First-principles data

r²SCAN gives BaCu₃Ga₂ (space group C2/m, #12) a computed band gap of 0.00 eV.
HSE gives a configurationally random alloy of CuAl₀.₂₅Ga₀.₇₅S₂ (space group I-42d, #122) a computed band gap of 2.34 eV.
HSE predicts that AlAs₄In₃ (space group I-42m, #121) has a computed band gap of 0.95 eV.
HSE predicts that NiPd2Fe (space group P4/mmm) (-1% biaxial strain in the (001) plane) has a computed band gap of 0.00 eV.
r²SCAN predicts that CaNiSi2 (space group P63/mmc) (-1% uniaxial strain along [0001]) has a computed band gap of 0.00 eV.
r²SCAN gives CaAgTi(PO4)3 (space group R3c) a computed band gap of 0.88 eV.
MVS gives the (001) surface of Hf₂Ir (space group I4/mmm, #139) (film thickness 15.6 Å) a computed band gap of 0.00 eV.
HSE predicts that Au₂H₆N₂Sr (space group C2/m, #12) has a computed band gap of 0.00 eV.
r²SCAN gives Ag₂Al₇Mg₃ (space group R-3m, #166) a computed band gap of 0.00 eV.
r²SCAN gives FeRh2Al3 (space group P-3m1) a computed band gap of 0.00 eV.
r²SCAN predicts that Li2SO4 (space group Cmcm) has a computed band gap of 7.10 eV.
HSE gives Gd₃Fe₄CmO₁₂ (space group Pm, #6) a computed band gap of 3.64 eV.
Experimentally, SiO2 (hexagonal, P3121) has a band gap of 8.9 eV (direct). HSE gives silicon(IV) oxide (space group Ibam, #72) a computed band gap of 7.62 eV.
DD-r²SCANH with spin-orbit coupling predicts that B₂BaC₂ (space group I4/mcm, #140) has a computed band gap of 0.42 eV.
HSE predicts that AsNaO₆Te (space group P321, #150) has a computed band gap of 3.09 eV.
BEEF-vdW predicts that AlAsGa₂Sb₂ (space group P3m1, #156) (uniaxial strain ∥ [0001]: +2.25%, transverse dimensions constant) has a computed band gap of 0.00 eV.
r²SCAN predicts that Hf₂SnTa (space group P4/mmm, #123) has a computed band gap of 0.00 eV.
r²SCAN gives AmLi₅O₅ (space group C2/m, #12) a computed band gap of 1.35 eV.
HSE gives SiSn (space group P6₃mc, #186) a computed band gap of 0.73 eV.
r²SCANh gives rhodium orthovanadate (space group P2₁, #4) a computed band gap of 1.32 eV.
HSE predicts that BiNiV (space group P6₃/mmc, #194) (remark: not the ground state) has a computed band gap of 0.00 eV.
r²SCAN predicts that Al₄MnSe₈Zn (space group C2, #5) has a computed band gap of 2.62 eV.
Measurements on Mg0.5Zn0.5O (alloy) find a band gap of 4.5 eV (film). revM06 predicts that MgO₂Zn (space group R-3m, #166) (+1.6% uniaxial strain parallel to [0001]) has a computed band gap of 6.24 eV.
r²SCAN predicts that GaO₁₂RhW₂Y₂ (space group P2₁, #4) has a computed band gap of 1.45 eV.